Simulation summary

According to DFT (PBE), ScPdZnAl (space group F-43m) has a conventional cell volume (16 atoms) of 261.9 Å³.
According to PET-OMat-S+D3(BJ) (machine-learned potential), BiAsSb$_2$S$_6$ (space group Cm, monoclinic) has a conventional cell volume of 471.2 Å³ and a number of atoms in the cell of 20.